Computed values

D019 InTi3 (space group P6_3/mmc, #194) by linear response in PBEsol → electron-phonon coupling constant 0.32
Li2Ca (space group Fd-3m) by linear response in PBEsol → electron-phonon coupling constant 0.23
Pd2Th (space group I4/mmm, #139) by linear response in PBEsol → electron-phonon coupling constant 0.17
LaSb3 (space group Pm-3m, #221) by linear response in PBEsol → electron-phonon coupling constant 1.07